TiMgO3 in P4mm, tetragonal by vdW-DF-C09 => computed smallest direct gap 3.166 eV [lab value: TiMgO3 (R-3): band gap 3.7 eV (298 K)]
PbHfSr2O6 in P4/mmm, tetragonal by HSEsol => computed smallest direct gap 2.604 eV
ordered AlP0.5Sb0.5 in P3m1, trigonal, under biaxial strain of -1.5% in the (0001) plane by r2SCAN+D3(BJ) => computed smallest direct gap 0.892 eV
ordered W0.25Mo0.75Se2 in P-6m2, hexagonal, [0001]–[11-20] shear strain: +1.5% by PBE0 => computed smallest direct gap 2.570 eV
NiHfGe in F-43m, cubic, under biaxial strain of -3.6% in the (001) plane by HSE03 => computed smallest direct gap 1.249 eV
ordered In0.5Ga0.5P in P3m1, trigonal, +1.2% axial strain in the [0001] direction by LAK => computed smallest direct gap 1.270 eV [lab value: unstrained In0.5Ga0.5P (alloy, F-43m): band gap 1.9 eV (298 K, direct, random alloy (disordered Ga/In))]
K2S in Fm-3m, at 2 GPa by GW (G0W0@PBE) => computed smallest direct gap 4.722 eV
TiHfSrBaO6 in Pmmm, orthorhombic by HSE03 => computed smallest direct gap 3.780 eV
AlGa2P3 in I-4m2, tetragonal by HSE06@PBE => computed smallest direct gap 2.497 eV
KAs4O6Br in P6/mmm, hexagonal, fixed KAs4O6Cl cell by LDA => computed smallest direct gap 3.103 eV
LuYO3 in P3m1, trigonal, under biaxial strain of -1% in the (0001) plane by PBE0@PBE => computed smallest direct gap 6.663 eV
Zn3Cd2S4Se in R3m, rhombohedral, under 1 GPa by r2SCAN+rVV10 => computed smallest direct gap 1.723 eV